DFT results

ZnNiY2 (P4/mmm) by PBEsol+DMFT => electronic heat capacity coefficient γ 5.564 mJ/(mol K²)
TiZr2HfN2 (Amm2) by PBEsol+DMFT => electronic heat capacity coefficient γ 7.992 mJ/(mol K²)
NiPdZn2As2 (P-4m2) by PBEsol+DMFT => electronic heat capacity coefficient γ 5.310 mJ/(mol K²)
Ti4Nb4Ir (I4/mmm) by PBEsol+DMFT => electronic heat capacity coefficient γ 36.369 mJ/(mol K²)
CoSe2 (cobalt diselenide) (Fd-3m) by PBEsol+DMFT => electronic heat capacity coefficient γ 4.302 mJ/(mol K²); vs measured: CoSe2 (pyrite, Pa-3): Sommerfeld coefficient = 18 mJ/(mol K²) (single crystal)
Heusler AlCo2Nb (Fm-3m), (110) surface, 6.3 Å thick by PBEsol+DMFT => electronic heat capacity coefficient γ 13.876 mJ/(mol K²)
Cd4Cu2S5O (C2/m), at 2.5 GPa by PBEsol+DMFT => electronic heat capacity coefficient γ 2.02 mJ/(mol K²)
CuAgN2 (C2/m) by PBEsol+DMFT => electronic heat capacity coefficient γ 5.420 mJ/(mol K²)
FeB-type TiSi (Pnma) by PBEsol+DMFT => electronic heat capacity coefficient γ 1.340 mJ/(mol K²)
AlFe5Si4 (P4/mmm) by PBEsol+DMFT => electronic heat capacity coefficient γ 8.10 mJ/(mol K²)
Fe3VTa2 (R-3m), ε_biax = +4.5% in the (0001) plane, all other strains zero by PBEsol+DMFT => electronic heat capacity coefficient γ 31.176 mJ/(mol K²)
CoTi4Se8 (C2/m), keeping the Ti4CoS8 lattice by PBEsol+DMFT => electronic heat capacity coefficient γ 24.41 mJ/(mol K²)
Co7Al (Fm-3m), +1.6% biaxial strain in the (001) plane by PBEsol+DMFT => electronic heat capacity coefficient γ 85.68 mJ/(mol K²)
L21 GaNi2Ti by PBEsol+DMFT => electronic heat capacity coefficient γ 10.448 mJ/(mol K²)
Ca4Ni4Cd (C2/m) by PBEsol+DMFT => electronic heat capacity coefficient γ 13.122 mJ/(mol K²)
Al2Ru3W (P4/mmm) by PBEsol+DMFT => electronic heat capacity coefficient γ 9.702 mJ/(mol K²)